Computed values

formula, space group, theory, result
Cu2CdGeSe2S2, Fmm2, MACE-MPA-0 (machine-learned potential), cell volume 706.8 Å³; number of atoms in the cell 32
VWRhNi, Pmmm, MACE-MPA-0 (machine-learned potential), cell volume (4 atoms) 53.98 Å³
ZnMo8O10, Cc, r2SCAN+U, cell volume 965.2 Å³; number of formula units Z 4
NdAlSi2, P-3m1, MACE-MPA-0 (machine-learned potential), cell volume (Z = 2) 165.8 Å³